Simulation summary

crystal	space group	method	result
NiV2(NH3)2O6	Pnma	r2SCAN+U	cell volume V (Z = 4) 744.6 Å³
ZrTi3Ta6Si8	P1	MACE-MPA-0 (machine-learned potential)	conventional cell volume (18 atoms) 289.8 Å³
silica	C2	r²SCAN	unit-cell volume 363.0 Å³; number of formula units Z 8
CeOs2Si2	I4/mmm	SevenNet-0 (machine-learned potential)	volume of the conventional unit cell 172.3 Å³; number of formula units Z 2
WC-type molybdenum monocarbide	-	PET-MAD-S 1.6 (machine-learned potential)	unit cell volume (2 atoms) 20.77 Å³
Sc2Ni3Si	P63/mmc	r²SCAN	unit-cell volume 163.4 Å³; number of formula units Z 2
chalcopyrite ZnGeSb2	-	r²SCAN	unit cell volume (Z = 4) 455.4 Å³; volume per atom 28.46 Å³
Zr4CO3	Pm-3m	MACE-MPA-0 (machine-learned potential)	unit-cell volume 99.94 Å³; number of formula units Z 1
Ba4YFe3O12	P-1	r2SCAN+U	cell volume V (20 atoms) 283.4 Å³; volume per atom 14.17 Å³
Ge3Si	R3m	PW91	conventional cell volume (hexagonal axes) 276.9 Å³; number of formula units Z 3
HfTi4MoN6	C2/m	r²SCAN	cell volume V 239.7 Å³; number of atoms in the cell 24
La2Fe3Sn5	C2/m	r²SCAN	volume of the unit cell (Z = 4) 910.8 Å³